Task: estimate the PBE force theorem, Monte Carlo result for MnFeCo3 [R3m] (transition: Curie).
Answer: Curie temperature from the magnetic force theorem 1378 K

Q: What does PBE force theorem, Monte Carlo give for LuFeCo [Imma] (transition: Curie)?
A: The Curie temperature from the magnetic force theorem is 832 K.